Computed values

beta-NaFeO2-type magnesium silicon nitride, calculated at 300 K
functional: r2SCAN meta-GGA
median mean free path of heat-carrying phonons: 220 nm
median vg (heat carriers): 5.7 km/s
median lifetime of heat-carrying phonons: 35 ps

indium gallium aluminum phosphide (InGa2Al3P6) in R3, using the InGa2Al3As6 cell parameters
functional: r2SCAN meta-GGA
Hill shear modulus: 45.30 GPa
VRH Young's modulus: 104.8 GPa
elastic modulus C11: 117.0 GPa
elastic modulus C12: 23.97 GPa
elastic modulus C13: 11.91 GPa

brownmillerite La2Co2O5
functional: HSE06 hybrid DFT
theoretical minimum direct energy gap: 3.28 eV

bixbyite scandium sesquioxide, lithium diffusing interstitially, singly positive
functional: CCSD(T) embedded in RPA+
remark: this method missed its lab check
ΔEm for three-dimensional migration: 0.52 eV

Y-Ta-Pt compound Y2TaPt9 in P4/mmm
functional: r2SCAN meta-GGA
free-carrier plasma frequency: 3.14 eV
rms electron group velocity at EF: 4.56 ×10⁵ m/s
ρ0λ product: 26.3 ×10⁻¹⁶ Ω m²
lowest free-carrier plasma energy: 3.13 eV
largest intraband plasma frequency: 3.15 eV
ρλ product along the best axis: 26.1 ×10⁻¹⁶ Ω m²

LaNiGe in P-6m2
functional: r2SCAN meta-GGA
cell volume per atom: 21.3 Å^3/atom

ordered Hf0.5Ti1.5SiC3 in P3m1, -0.75% isotropic strain within the (0001) plane
functional: r2SCAN meta-GGA
strain energy: 1.540 meV per atom
average in-plane stress (σxx + σyy)/2 (tensile > 0): -2.638 GPa

Ba2MnTeSe2 in Pnma, calculated at 300 K
functional: r²SCAN+rVV10
lattice thermal conductivity: 1.7 W m-1 K-1
lattice thermal conductivity without isotope scattering: 1.7 W m-1 K-1
lattice contribution to the thermal conductivity with 100 nm grains: 1.3 W m-1 K-1
phonon thermal diffusivity: 1.3 mm²/s
constant-volume heat capacity: 1.26 MJ/(m³ K)
Cv-weighted anharmonic phonon linewidth as % of frequency: 1.3